When orthorhombic CrFe3B2 (space group Fmm2) is calculated with r2SCAN meta-GGA, the volume of the conventional unit cell is 220.3 Å³ and the number of atoms in the cell is 24.
We ran SevenNet-0 (machine-learned potential) on rhombohedral Bi2TeSe (space group R-3m) (remark: doubtful: it relaxed to a cell whose proportions differ from the given one's by over 8%) and found that its volume of the conventional unit cell (hexagonal axes) is 377.2 Å³ and its number of formula units Z is 3.
When orthorhombic IrCu3 (space group Cmmm) is calculated with DFT-LDA, the volume of the conventional unit cell is 96.38 Å³ and the number of atoms in the cell is 8.
When RbMnTe2 (space group I-4m2) is calculated with DFT (PBE), the volume of the conventional unit cell is 282.3 Å³, the number of atoms in the cell is 8 and the volume per atom is 35.28 Å³.
When LaMoN3 (space group Pmc21) is calculated with r2SCAN meta-GGA, the volume of the conventional unit cell is 133.8 Å³ and the number of formula units Z is 2.
When trigonal CaMg2N2O8 (space group P-3) is calculated with r²SCAN+rVV10, the volume of the conventional unit cell is 151.9 Å³ and the number of atoms in the cell is 13.
We ran PET-OMat-S (machine-learned potential) on MoMnFeAl (space group F-43m) and found that its volume of the conventional unit cell is 200.1 Å³ and its number of atoms in the cell is 16.
When rhombohedral KSn4P3O12 (space group R3c) is calculated with MACE-MPA-0 (machine-learned potential), the volume of the conventional unit cell (hexagonal axes, 120 atoms) is 2208 Å³.
When triclinic P4S5I2 (space group P1) is calculated with r²SCAN+rVV10, the volume of the conventional unit cell (11 atoms) is 322.0 Å³.
When rock salt SrSe is calculated with r2SCAN meta-GGA, the volume of the conventional unit cell is 246.9 Å³ and the number of atoms in the cell is 8.
We ran DFT (PBE) on monoclinic NaMnF4 (space group P21/c) and found that its volume of the conventional unit cell is 162.7 Å³, its number of atoms in the cell is 12 and its volume per atom is 13.56 Å³.
When monoclinic In2AlPSbAs (space group Pm) is calculated with r2SCAN meta-GGA, the volume of the conventional unit cell is 331.8 Å³ and the number of atoms in the cell is 12.
We ran r2SCAN meta-GGA on LiAgGeS3 (space group P21) and found that its volume of the conventional unit cell is 254.8 Å³ and its number of formula units Z is 2.
We ran r2SCAN meta-GGA on Hf2C (space group Fd-3m) and found that its volume of the conventional unit cell (Z = 16) is 789.9 Å³.
We ran r2SCAN meta-GGA on AgAl2O2(PO4) (space group C2/c) and found that its volume of the conventional unit cell is 477.2 Å³, its number of formula units Z is 4 and its volume per atom is 11.93 Å³.
We ran r2SCAN meta-GGA on quaternary Heusler TiFeCoSn and found that its volume of the conventional unit cell (16 atoms) is 224.6 Å³.
When tetragonal Pt2Si (space group I4/mmm) is calculated with r2SCAN meta-GGA, the volume of the conventional unit cell (6 atoms) is 92.87 Å³.
When rhombohedral HgIn4Sb4S (space group R3m) is calculated with HISS, the volume of the conventional unit cell (hexagonal axes, Z = 3) is 982.6 Å³.
When triclinic SiHBr3·H2O (space group P1) is calculated with r²SCAN+D4, the volume of the conventional unit cell (Z = 1) is 169.4 Å³ and the volume per atom is 21.18 Å³.
When tetragonal perovskite SrSnO3 is calculated with SevenNet-l3i5 (machine-learned potential), the volume of the conventional unit cell is 275.3 Å³, the number of atoms in the cell is 20 and the volume per atom is 13.77 Å³.
When rhombohedral SnSc2Te4 (space group R-3m) is calculated with vdW-DF-cx, the volume of the conventional unit cell (hexagonal axes) is 667.4 Å³ and the number of formula units Z is 3.
We ran MS1 on orthorhombic Sc2Ni2Si (space group Immm) and found that its volume of the conventional unit cell is 154.0 Å³, its number of atoms in the cell is 10 and its volume per atom is 15.40 Å³.
When hexagonal RhCo6Pt (space group P-6m2) is calculated with PET-OMat-S (machine-learned potential), the volume of the conventional unit cell (Z = 1) is 95.46 Å³.
We ran PBE+U on tetragonal Rb2FeV2O7 (space group P-421m) and found that its volume of the conventional unit cell (Z = 2) is 461.0 Å³.